DFT results

Ca$_6$AgIn$_2$ (space group P$\bar{3}$m1)
functional: r²SCAN
Drude plasma energy ħΩ_p: 1.26 eV
v$_F$,rms: 3.21 ×10⁵ m/s
ρ$_{0λ}$ product: 111 ×10⁻¹⁶ Ω m²
min. plasma freq.: 1.21 eV
maximum plasma energy ħω_p: 1.34 eV
figure of merit ρλ along the optimal transport axis: 101 ×10⁻¹⁶ Ω m²

Ba$_4$Sr$_8$Ca(0001) (space group R$\bar{3}$m), Ba termination above Sr, Sr, Sr, Ba and Sr
functional: r²SCAN
work function φ: 2.2 eV

cadmium tin diarsenide (space group P$\bar{4}$m2)
functional: r²SCAN+rVV10
volume: 28 Å³ per atom

Ba5Pb2I2 (space group Cmce)
functional: r²SCAN+rVV10
E above hull: 36 meV/atom
atomization energy per atom: 3.41 eV/atom
density ρ: 5.43 g/cm³
SOC-corrected formation energy: -1.175 eV/atom

Na$_3$ScBr$_6$ (space group P$\bar{3}$1c)
functional: HSE06
computed E$_g$ (direct): 4.81 eV
computed band gap with SOC: 4.64 eV
computed lowest direct bandgap including spin-orbit interaction: 4.64 eV

orthorhombic Sb$_2$S$_3$(100) covered by tetragonal NdOBr(001)
functional: r²SCAN+rVV10
work of separation W$_{sep}$: 0.173 J m⁻²
shortest film–substrate distance: 3.38 Å
dipole-induced potential shift at the interface: -0.0567 eV

Fe$_6$O$_7$F$_5$ (space group C2)
functional: r²SCAN+U
per-atom electron population of the occupied Fe(3d) states: 5.6
centre of gravity of the occupied Fe 3d states with respect to the top of the valence band: -5.77 eV
per-atom electron population of the occupied O(2p) states: 5.1
centre of gravity of the occupied O 2p states with respect to the top of the valence band: -2.68 eV
per-atom electron population of the occupied F(2p) states: 5.7
centre of gravity of the occupied F 2p states with respect to the top of the valence band: -4.57 eV

SrLaPt$_8$B$_2$ (space group P6/mmm)
functional: r²SCAN
Drude plasma energy ħΩ_p: 3.80 eV
v$_F$,rms: 5.48 ×10⁵ m/s
ρ$_{0λ}$ product: 20.4 ×10⁻¹⁶ Ω m²
min. plasma freq.: 3.09 eV
maximum plasma energy ħω_p: 4.92 eV
figure of merit ρλ along the optimal transport axis: 13.3 ×10⁻¹⁶ Ω m²

K4GdNp3O12 (space group Im-3m)
functional: r²SCAN shifted to the HSE06 gap
direct absorption coefficient at 589 nm: 0.00 per μm

L12 VIr$_3$(110) covered by cubic MgPd(110)
functional: r²SCAN+rVV10
work of separation W$_{sep}$: 3.53 J m⁻²
shortest film–substrate distance: 2.58 Å
V$_{CPD}$: -0.45 eV

TaMnIrPt (space group Pmmm)
functional: r²SCAN+SOC
magnetization due to electron spin: 0.56 T

Li$_4$MnIrO$_6$ (space group C2)
functional: r²SCAN+U
magnitude of the Mn spin magnetic moment with spin-orbit coupling: 2.71 μ_B

Cd(NO$_3$)$_2$·4H$_2$O (space group Fdd2)
functional: HSE06
computed E$_g$ (direct): 5.73 eV
computed band gap with SOC: 5.69 eV

Pt$_6$InAl (space group P4/mmm)
functional: r²SCAN
lowest q = 0 optical phonon frequency ν$_{opt}$ (minus sign if imaginary): 70.23 cm^-1

Rb$_2$KMgF$_6$ (space group I4/m)
functional: r²SCAN
net magnetization: 0.1 μB per atom

cubic tripotassium antimonide
functional: r²SCAN and r²SCAN+rVV10
static dielectric constant κ: 14

Cu$_2$TiTe$_3$ (space group C2/m), substitutional N on the Te site, site 4i at 0.09 0 0.83
functional: HSE06
acceptor ionization energy (0/-1): 0.01 eV
(0/-1) thermodynamic transition level below the conduction band edge: 0.38 eV

Zn$_3$OF$_4$ (space group Cc)
functional: HSE06
computed E$_g$ (direct): 3.92 eV
computed band gap with SOC: 3.88 eV

wurtzite BP (space group P63mc), holes
functional: HSE06+SOC
thermopower at 900 K for a doping level of 1e+18 cm⁻³: 587 uV/K
thermopower at 900 K for a doping level of 1e+19 cm⁻³: 390 uV/K
thermopower at 900 K for a doping level of 1e+20 cm⁻³: 202 uV/K
thermopower at 900 K for a doping level of 1e+21 cm⁻³: 71 uV/K

Sr$_2$Al$_2$O$_5$ (space group Ima2)
functional: r²SCAN
remark: has imaginary modes
largest imaginary phonon frequency: -78 cm^-1
upper limit of the phonon spectrum: 899 cm^-1
zone-center wavenumber ν$_{LO}$ of the highest longitudinal mode: 899 cm^-1

PbZnO$_3$ (space group R$\bar{3}$)
functional: HSE06
computed E$_g$ (direct): 1.39 eV

GaAl$_3$N$_4$ (space group Cm), Al self-interstitial, in the growth that favours it most
functional: r²SCAN with HSE06 band edges
remark: further charges may be stable
defect formation energy E^f for a mid-gap Fermi level: 7.11 eV

P$_8$Se$_3$S (space group P1)
functional: vdW-DF3-opt1
remark: doubtful: it includes the strain energy of another functional's geometry
mixing energy relative to P$_2$Se and P$_2$S in the C2/m structure: 0.171 meV/atom

Ba$_3$SnTeS$_4$ (space group Cmcm), S-site vacancy, site 8g at 0.23 0.23 0.25
functional: DD-RSH-CAM
remark: further charges may be stable
(+2/0) thermodynamic transition level above the valence band edge: 1.15 eV
(+2/0) thermodynamic transition level below the conduction band edge: 2.22 eV